First-principles data

At the HSE06 hybrid DFT level, CuCdGaTe3 (Cm, monoclinic) shows a volume of the conventional unit cell of 360.8 Å³ and a number of atoms in the cell of 12.
At the HSE06 hybrid DFT level, TaCo (Pnma, orthorhombic) shows a volume of the conventional unit cell of 111.9 Å³, a number of formula units Z of 4 and a volume per atom of 13.99 Å³.
According to r2SCAN meta-GGA, Na2As (P-62m) has a volume of the conventional unit cell of 200.2 Å³, a number of formula units Z of 3 and a volume per atom of 22.24 Å³.
According to r2SCAN meta-GGA, KBa3CrTiRu2O12 (Cmme, orthorhombic) has a volume of the conventional unit cell (80 atoms) of 993.6 Å³ and a volume per atom of 12.42 Å³.